When a Ti$_{\mathrm{i}}$ center in monoclinic Ti$_{2}$RbBr$_{9}$ (P2/c, no. 13) (chemical potentials set by the host's decomposition products) is calculated with r²SCAN+rVV10 with HSE06 band edges (remark: further charges may be stable), the defect formation energy with E$_{F}$ halfway between the VBM and CBM is 0.38 eV.
We ran r²SCAN+rVV10 with HSE06 band edges on a Sn$_{\mathrm{In}}$ center in tetragonal AlInAg$_{2}$Se$_{4}$ (I$\bar{4}$, no. 82) (optimal growth conditions for forming the defect) and found that its defect formation energy with E$_{F}$ halfway between the VBM and CBM is 0.39 eV.
When In vacancy in BiInS3 (P21/m) (in the growth that favours it most) is calculated with r²SCAN+rVV10 with HSE06 band edges (remark: further charges may be stable), the defect formation energy with E$_{F}$ halfway between the VBM and CBM is 1.50 eV.
When an O$_{\mathrm{P}}$ center in hexagonal lithium phosphide (optimal growth conditions for forming the defect) is calculated with r²SCAN with HSE06 band edges, the defect formation energy with E$_{F}$ halfway between the VBM and CBM is 0.86 eV.
We ran r²SCAN+rVV10 with HSE06 band edges on Br vacancy in Hg2As3Br (C2/c) (in the growth that favours it most) and found that its defect formation energy with E$_{F}$ halfway between the VBM and CBM is 0.36 eV.
When a Se vacancy (VSe) in DyPSe3S (P-1, #2) (Wyckoff position 2i (0.07, 0.04, 0.73), at the chemical potential limit that most favours the defect) is calculated with r²SCAN+rVV10 with HSE06 band edges (remark: further charges may be stable), the defect formation energy with E$_{F}$ halfway between the VBM and CBM is 1.11 eV.
We ran r²SCAN+rVV10 with HSE06 band edges on a Vac$_{\mathrm{Pb}}$ center in rock-salt lead telluride (Fm$\bar{3}$m, no. 225) (optimal growth conditions for forming the defect) (remark: further charges may be stable) and found that its defect formation energy with E$_{F}$ halfway between the VBM and CBM is 0.07 eV.
We ran r²SCAN+rVV10 with HSE06 band edges on a C$_{\mathrm{O}}$ center in orthorhombic cesium peroxide (Immm, no. 71) (optimal growth conditions for forming the defect) and found that its defect formation energy with E$_{F}$ halfway between the VBM and CBM is 4.33 eV.
When La on Ca's site in Ca3BN3 (P4/mmm) (site 1a at 0 0 0, in the growth that favours it most) is calculated with r²SCAN with HSE06 band edges (remark: further charges may be stable), the defect formation energy with E$_{F}$ halfway between the VBM and CBM is -0.33 eV.
We ran r²SCAN+rVV10 with HSE06 band edges on a Se$_{\mathrm{Te}}$ center in triclinic In$_{2}$ZnTe$_{3}$Se (P1, no. 1) (at (0.39, 0.36, 0.73) on Wyckoff site 1a, growth optimized to form this defect) and found that its defect formation energy with E$_{F}$ halfway between the VBM and CBM is 0.03 eV.
We ran r²SCAN+rVV10 with HSE06 band edges on a Zn$_{\mathrm{Cu}}$ center in tetragonal SnZnCuAgTe$_{4}$ (I$\bar{4}$, no. 82) (optimal growth conditions for forming the defect) and found that its defect formation energy with E$_{F}$ halfway between the VBM and CBM is 0.37 eV.
We ran r²SCAN+rVV10 with HSE06 band edges on a F$_{\mathrm{Te}}$ center in tetragonal Sr$_{3}$Te$_{2}$S (I4/mmm, no. 139) (optimal growth conditions for forming the defect) (remark: further charges may be stable) and found that its defect formation energy with E$_{F}$ halfway between the VBM and CBM is -0.05 eV.
When N vacancy in YAl3N4 (Cm) (site 2a at 0.57 0 0.27, in the growth that favours it most) is calculated with r²SCAN with HSE06 band edges (remark: further charges may be stable), the defect formation energy with E$_{F}$ halfway between the VBM and CBM is -0.19 eV.
We ran r²SCAN+rVV10 with HSE06 band edges on a Li$_{\mathrm{i}}$ center in orthorhombic palladium iodate (Pbca, no. 61) (chemical potentials set by the host's decomposition products) (remark: further charges may be stable) and found that its defect formation energy with E$_{F}$ halfway between the VBM and CBM is 1.85 eV.
We ran r²SCAN with HSE06 band edges on Nd on In's site in InN (F-43m) (in equilibrium with the phases into which the crystal would decompose) and found that its defect formation energy with E$_{F}$ halfway between the VBM and CBM is 0.83 eV.
When Ti on Ta's site in Sr2TaN3 (C2/c) (in the growth that favours it most) is calculated with r²SCAN with HSE06 band edges, the defect formation energy with E$_{F}$ halfway between the VBM and CBM is 0.35 eV.
When a N$_{\mathrm{O}}$ center in scheelite lanthanum niobate (optimal growth conditions for forming the defect) is calculated with r²SCAN with HSE06 band edges (remark: further charges may be stable), the defect formation energy with E$_{F}$ halfway between the VBM and CBM is 1.77 eV.
When a Vac$_{\mathrm{Te}}$ center in rhombohedral ordered CdTe$_{0.25}$Se$_{0.75}$ (R3m, no. 160) (optimal growth conditions for forming the defect) is calculated with r²SCAN+rVV10 with HSE06 band edges (remark: further charges may be stable), the defect formation energy with E$_{F}$ halfway between the VBM and CBM is 0.74 eV.
We ran r²SCAN with HSE06 band edges on a Sb$_{\mathrm{Te}}$ center in rhombohedral Y$_{6}$TeO$_{12}$ (R$\bar{3}$, no. 148) (optimal growth conditions for forming the defect) (remark: further charges may be stable) and found that its defect formation energy with E$_{F}$ halfway between the VBM and CBM is -0.36 eV.
When a Li$_{\mathrm{Be}}$ center in tetragonal BeCu$_{2}$SiSe$_{4}$ (I$\bar{4}$2m, no. 121) (optimal growth conditions for forming the defect) is calculated with r²SCAN with HSE06 band edges, the defect formation energy with E$_{F}$ halfway between the VBM and CBM is -0.39 eV.
We ran r²SCAN+rVV10 with HSE06 band edges on a Vac$_{\mathrm{Ga}}$ center in rhombohedral Ga$_{4}$HgSb$_{4}$Te (R3m, no. 160) (at (0, 0, 0.2) on Wyckoff site 3a, growth optimized to form this defect) and found that its defect formation energy with E$_{F}$ halfway between the VBM and CBM is 1.80 eV.
We ran r²SCAN with HSE06 band edges on F on O's site in alpha-SrSiO3 (C2/c) (site 8f at 0.22 0.41 0.38, in the growth that favours it most) and found that its defect formation energy with E$_{F}$ halfway between the VBM and CBM is 0.13 eV.
We ran r²SCAN with HSE06 band edges on Li on Ca's site in Ca3AsN (Pnma) (site 8d at 0.22 0.02 0.72, in the growth that favours it most) and found that its defect formation energy with E$_{F}$ halfway between the VBM and CBM is 0.40 eV.
When a Vac$_{\mathrm{O}}$ center in orthorhombic molybdenum(VI) oxide (Pna2$_{1}$, no. 33) (at (0.25, 0.77, 0.54) on Wyckoff site 4a, growth optimized to form this defect) is calculated with r²SCAN with HSE06 band edges (remark: further charges may be stable), the defect formation energy with E$_{F}$ halfway between the VBM and CBM is -0.92 eV.
We ran r²SCAN with HSE06 band edges on a N$_{\mathrm{S}}$ center in tetragonal Ga$_{2}$SiS (I$\bar{4}$2d, no. 122) (optimal growth conditions for forming the defect) and found that its defect formation energy with E$_{F}$ halfway between the VBM and CBM is 2.10 eV.
We ran r²SCAN+rVV10 with HSE06 band edges on a Mg$_{\mathrm{Al}}$ center in orthorhombic AlGaInSb$_{3}$ (Imm2, no. 44) (optimal growth conditions for forming the defect) and found that its defect formation energy with E$_{F}$ halfway between the VBM and CBM is 0.26 eV.
When a H$_{\mathrm{i}}$ center in trigonal SnB$_{2}$O$_{3}$F$_{2}$ (P31m, no. 157) (optimal growth conditions for forming the defect) is calculated with r²SCAN+rVV10 with HSE06 band edges (remark: further charges may be stable), the defect formation energy with E$_{F}$ halfway between the VBM and CBM is 2.24 eV.
When a Sr$_{\mathrm{Zn}}$ center in tetragonal ZnSr$_{2}$N$_{2}$ (I4/mmm, no. 139) (optimal growth conditions for forming the defect) is calculated with r²SCAN with HSE06 band edges, the defect formation energy with E$_{F}$ halfway between the VBM and CBM is 2.29 eV.
We ran r²SCAN with HSE06 band edges on B on Al's site in Al3BC3 (P63cm) (site 4b at 1/3 2/3 0.03, in the growth that favours it most) and found that its defect formation energy with E$_{F}$ halfway between the VBM and CBM is 1.67 eV.
We ran r²SCAN with HSE06 band edges on interstitial O in InSbO4 (P21/c) (in the growth that favours it most) (remark: further charges may be stable) and found that its defect formation energy with E$_{F}$ halfway between the VBM and CBM is 3.39 eV.
We ran r²SCAN+rVV10 with HSE06 band edges on a F$_{\mathrm{S}}$ center in tetradymite Bi$_{2}$Te$_{2}$S (optimal growth conditions for forming the defect) (remark: further charges may be stable) and found that its defect formation energy with E$_{F}$ halfway between the VBM and CBM is 0.53 eV.
We ran r²SCAN with HSE06 band edges on interstitial H in zinc-blende GeSi (F-43m) (in the growth that favours it most) and found that its defect formation energy with E$_{F}$ halfway between the VBM and CBM is 2.12 eV.